[r2SCAN+rVV10 and r2SCAN] tetragonal CuGaGeTe4 (space group I-4): dimensionless Fröhlich coupling strength for electrons = 0.176, electron polaron binding energy = 3.6 meV, m*_pol (electron) = 0.42 m_0, hole Fröhlich coupling constant = 0.162, h⁺ polaron binding energy = 3.3 meV, hole effective mass including the polaron correction = 0.32 m_0
[r2SCAN] tetragonal Al2CTe (space group I-42d): dimensionless Fröhlich coupling strength for electrons = 0.348, electron polaron binding energy = 21 meV, m*_pol (electron) = 0.32 m_0, effective LO phonon energy ħω_LO = 60 meV
[r2SCAN+rVV10 and r2SCAN] monoclinic Cs2Ba3Cu2Sb2S10 (space group C2/m): dimensionless Fröhlich coupling strength for electrons = 2.74, electron polaron binding energy = 59 meV, m*_pol (electron) = 2.1 m_0, hole Fröhlich coupling constant = 4.37, h⁺ polaron binding energy = 97 meV, effective LO phonon energy ħω_LO = 21 meV
[r2SCAN+rVV10 and r2SCAN] monoclinic Pb2GeS4 (space group P2_1/c): dimensionless Fröhlich coupling strength for electrons = 2.08, electron polaron binding energy = 49 meV, m*_pol (electron) = 1.1 m_0, hole Fröhlich coupling constant = 2.27, h⁺ polaron binding energy = 54 meV, hole effective mass including the polaron correction = 1.4 m_0
[r2SCAN] rhombohedral LaAg3S3 (space group R-3): dimensionless Fröhlich coupling strength for electrons = 0.857, electron polaron binding energy = 27 meV, m*_pol (electron) = 0.33 m_0, effective LO phonon energy ħω_LO = 31 meV
[r2SCAN] tetragonal MgZrN2 (space group I4_1/amd): dimensionless Fröhlich coupling strength for electrons = 0.797, electron polaron binding energy = 65 meV, m*_pol (electron) = 0.34 m_0, hole Fröhlich coupling constant = 1.13, h⁺ polaron binding energy = 93 meV, hole effective mass including the polaron correction = 0.83 m_0
[r2SCAN+rVV10 and r2SCAN] Mg3Al2Se6 (space group R3): dimensionless Fröhlich coupling strength for electrons = 0.744, electron polaron binding energy = 29 meV, m*_pol (electron) = 0.29 m_0, hole Fröhlich coupling constant = 2.14, h⁺ polaron binding energy = 86 meV, hole effective mass including the polaron correction = 3.1 m_0
[r2SCAN] double perovskite Ba2ScNbO6: dimensionless Fröhlich coupling strength for electrons = 2.43, electron polaron binding energy = 189 meV, m*_pol (electron) = 1.3 m_0, hole Fröhlich coupling constant = 3.64, h⁺ polaron binding energy = 290 meV, hole effective mass including the polaron correction = 4.8 m_0
[r2SCAN+rVV10 and r2SCAN] monoclinic Cd(H2PO4)2·2H2O (space group P2_1/c): dimensionless Fröhlich coupling strength for electrons = 2.77, electron polaron binding energy = 186 meV, m*_pol (electron) = 0.92 m_0, effective LO phonon energy ħω_LO = 65 meV
[r2SCAN] dravite tourmaline NaMg3Al6Si6O18(BO3)3(OH)4: dimensionless Fröhlich coupling strength for electrons = 2.04, electron polaron binding energy = 193 meV, m*_pol (electron) = 0.77 m_0, hole Fröhlich coupling constant = 5.91, effective LO phonon energy ħω_LO = 92 meV
[r2SCAN] HfZrO4 (space group I41md): dimensionless Fröhlich coupling strength for electrons = 2.89, electron polaron binding energy = 189 meV, m*_pol (electron) = 1.8 m_0, effective LO phonon energy ħω_LO = 63 meV
[r2SCAN] monoclinic PbTi2O6 (space group C2/m): dimensionless Fröhlich coupling strength for electrons = 1.45, electron polaron binding energy = 112 meV, m*_pol (electron) = 0.93 m_0, effective LO phonon energy ħω_LO = 76 meV
[r2SCAN] α-PrB3O6: dimensionless Fröhlich coupling strength for electrons = 4.56, electron polaron binding energy = 362 meV, hole Fröhlich coupling constant = 4.78, h⁺ polaron binding energy = 370 meV, effective LO phonon energy ħω_LO = 73 meV
[r2SCAN] monazite-type LaAsO4 (space group P2_1/c): dimensionless Fröhlich coupling strength for electrons = 2.57, electron polaron binding energy = 138 meV, m*_pol (electron) = 0.94 m_0, hole Fröhlich coupling constant = 6.24, effective LO phonon energy ħω_LO = 52 meV
[r2SCAN] monoclinic SrCaTi2Ge2O10 (space group P2_1): dimensionless Fröhlich coupling strength for electrons = 3.27, electron polaron binding energy = 262 meV, hole Fröhlich coupling constant = 5.69, effective LO phonon energy ħω_LO = 77 meV
[r2SCAN+rVV10 and r2SCAN] tetragonal In2Se2S (space group I4_1md): dimensionless Fröhlich coupling strength for electrons = 0.960, electron polaron binding energy = 22 meV, m*_pol (electron) = 0.28 m_0, hole Fröhlich coupling constant = 1.79, h⁺ polaron binding energy = 41 meV, hole effective mass including the polaron correction = 1.2 m_0